DFT results

r2SCAN+rVV10 gives AgCrP2Se6 in C2 a hole effective mass parallel to the layers of 0.88 m_e, a hole density-of-states effective mass of 0.75 m_e, a N_V (300 K) of 1.6e+19 cm^-3, a separation of the two highest valence bands in the VBM spin channel of 0.22 eV and an absolute energy difference between the majority- and minority-spin VBMs of 0.07 eV.
r2SCAN+rVV10 predicts that NbP2S6 in P1 has a hole effective mass parallel to the layers of 4.8 m_e, a hole density-of-states effective mass of 6.6 m_e, a N_V (300 K) of 4.3e+20 cm^-3, a separation of the two highest valence bands in the VBM spin channel of 0.94 eV and an absolute energy difference between the majority- and minority-spin VBMs of 0.95 eV.
r2SCAN+U+rVV10 gives MnH10C8O12 in P-1 a hole effective mass parallel to the layers of 8.0 m_e, a hole density-of-states effective mass of 6.1 m_e, a N_V (300 K) of 3.8e+20 cm^-3, a separation of the two highest valence bands in the VBM spin channel of 0.19 eV and an absolute energy difference between the majority- and minority-spin VBMs of 0.35 eV.